First-principles data

* rhombohedral InSe(0001)/TlBiTe₂(0001) heterojunction: r2SCAN+rVV10 with HSE06 band edges conduction band lineup (InSe measured from TlBiTe₂) -0.44 eV